DFT (r2SCAN) gives tetragonal MgPd14Ga (P4/mmm) an abs(C_Q) for Ga of 4.18 MHz and a highest zero-field quadrupole resonance frequency of the Ga nuclei of 2.09 MHz. DFT (r2SCAN) predicts that rhombohedral CaSc2MgAu4 (R-3m) has an abs(C_Q) for Sc of 11.9 MHz, a highest zero-field quadrupole resonance frequency of the Sc nuclei of 2.55 MHz, an electric field gradient (EFG) V_zz at magnesium nuclei of -0.14 ×10²¹ V/m², a Mg quadrupolar asymmetry parameter η_Q of 0.00, an abs(C_Q) for Mg of 0.683 MHz and a highest zero-field quadrupole resonance frequency of the Mg nuclei of 0.205 MHz. DFT (r2SCAN) gives Na2LiAgSe2 (Ibam) an abs(C_Q) for Li of 0.043 MHz, a highest zero-field quadrupole resonance frequency of the Li nuclei of 0.022 MHz, an electric field gradient (EFG) V_zz at silver nuclei of -0.47 ×10²¹ V/m², an Ag quadrupolar asymmetry parameter η_Q of 0.31, an electric field gradient (EFG) V_zz at selenium nuclei of 11.0 ×10²¹ V/m² and a Se quadrupolar asymmetry parameter η_Q of 0.47. DFT (r2SCAN) predicts that tetragonal Ti2NiRh2CuAl2 (P-4m2) has an abs(C_Q) for Ni of 0.737 MHz, a highest zero-field quadrupole resonance frequency of the Ni nuclei of 0.369 MHz, an electric field gradient (EFG) V_zz at copper nuclei of -0.12 ×10²¹ V/m², a Cu quadrupolar asymmetry parameter η_Q of 0.57, an abs(C_Q) for Cu of 0.632 MHz and a highest zero-field quadrupole resonance frequency of the Cu nuclei of 0.332 MHz. DFT (r2SCAN) predicts that triclinic BaCu2F8 (P-1) has an abs(C_Q) for Cu of 54.2 MHz and a highest zero-field quadrupole resonance frequency of the Cu nuclei of 27.1 MHz. DFT (r2SCAN) gives trigonal MgAlIO6 (P-31c) an abs(C_Q) for Al of 2.38 MHz, a highest zero-field quadrupole resonance frequency of the Al nuclei of 0.714 MHz, an electric field gradient (EFG) V_zz at iodine nuclei of 1.56 ×10²¹ V/m², an I quadrupolar asymmetry parameter η_Q of 0.00, an abs(C_Q) for I of 25.9 MHz and a highest zero-field quadrupole resonance frequency of the I nuclei of 7.77 MHz. r²SCAN+rVV10 gives monoclinic CuC4ONH7Cl (C2/m) an abs(C_Q) for Cu of 20.5 MHz, a highest zero-field quadrupole resonance frequency of the Cu nuclei of 10.4 MHz, an electric field gradient (EFG) V_zz at oxygen nuclei of -3.36 ×10²¹ V/m², an O quadrupolar asymmetry parameter η_Q of 0.28, an abs(C_Q) for O of 2.08 MHz and a highest zero-field quadrupole resonance frequency of the O nuclei of 0.614 MHz. DFT (r2SCAN) predicts that hexagonal CsNaSeO4 (P63) has an abs(C_Q) for Na of 1.27 MHz, a highest zero-field quadrupole resonance frequency of the Na nuclei of 0.635 MHz, an electric field gradient (EFG) V_zz at selenium nuclei of 0.47 ×10²¹ V/m² and a Se quadrupolar asymmetry parameter η_Q of 0.00. DFT (r2SCAN) gives hexagonal Mg3CoAl3Ge2 (P-62m) an abs(C_Q) for Co of 49.4 MHz, a highest zero-field quadrupole resonance frequency of the Co nuclei of 10.6 MHz, an electric field gradient (EFG) V_zz at aluminum nuclei of -1.64 ×10²¹ V/m², an Al quadrupolar asymmetry parameter η_Q of 0.84, an abs(C_Q) for Al of 5.81 MHz and a highest zero-field quadrupole resonance frequency of the Al nuclei of 1.58 MHz. DFT (r2SCAN) predicts that Mn4CoGaN2 (P-6m2) has an abs(C_Q) for Ga of 46.9 MHz, a highest zero-field quadrupole resonance frequency of the Ga nuclei of 23.7 MHz, an electric field gradient (EFG) V_zz at nitrogen nuclei of -0.85 ×10²¹ V/m², a N quadrupolar asymmetry parameter η_Q of 0.14, an abs(C_Q) for N of 0.421 MHz and a highest zero-field quadrupole resonance frequency of the N nuclei of 0.330 MHz. r²SCAN+rVV10 predicts that Sr5BiAs2 (I4/mcm) has an abs(C_Q) for As of 32.7 MHz and a highest zero-field quadrupole resonance frequency of the As nuclei of 16.8 MHz. DFT (r2SCAN) gives hexagonal CaZrPt2As2 (P63/mmc) an abs(C_Q) for Zr of 13.4 MHz, a highest zero-field quadrupole resonance frequency of the Zr nuclei of 4.02 MHz, an electric field gradient (EFG) V_zz at arsenic nuclei of -7.41 ×10²¹ V/m², an As quadrupolar asymmetry parameter η_Q of 0.00, an abs(C_Q) for As of 55.7 MHz and a highest zero-field quadrupole resonance frequency of the As nuclei of 27.9 MHz. DFT (r2SCAN) predicts that trigonal SrHfWO6 (P-31c) has an abs(C_Q) for Hf of 714 MHz, a highest zero-field quadrupole resonance frequency of the Hf nuclei of 153 MHz, an electric field gradient (EFG) V_zz at tungsten nuclei of 0.159 ×10²¹ V/m², a W quadrupolar asymmetry parameter η_Q of 0.00, an electric field gradient (EFG) V_zz at oxygen nuclei of 1.32 ×10²¹ V/m² and an O quadrupolar asymmetry parameter η_Q of 0.98. r²SCAN+rVV10 predicts that orthorhombic Cs2NaGaP2 (Ibam) has an abs(C_Q) for Na of 3.54 MHz, a highest zero-field quadrupole resonance frequency of the Na nuclei of 1.81 MHz, an electric field gradient (EFG) V_zz at gallium nuclei of 0.55 ×10²¹ V/m², a Ga quadrupolar asymmetry parameter η_Q of 0.63, an abs(C_Q) for Ga of 2.26 MHz and a highest zero-field quadrupole resonance frequency of the Ga nuclei of 1.20 MHz. r²SCAN+rVV10 predicts that Ba4LaS5 (I4/m) has an abs(C_Q) for La of 48.4 MHz and a highest zero-field quadrupole resonance frequency of the La nuclei of 10.4 MHz. r²SCAN+rVV10 predicts that orthorhombic TaMoTe4 (Pmn21) has an abs(C_Q) for Mo of 4.10 MHz and a highest zero-field quadrupole resonance frequency of the Mo nuclei of 1.11 MHz.